First-principles data

crystal & space group & case & functional & magnetic-ion PDOS normalized to the total DOS at the poorer DMFT gap edge (0 when the gap is absent or determined by a wide band) [%] \\
\hline
Ti$_4$FeCoRh$_4$Sn$_4$ & P$\bar{4}$2m, tetragonal & double counting: fixed, bands: r2scan, kelvin: 600 & r2SCAN+DMFT at 600 K with a fixed double counting & 0.00 \\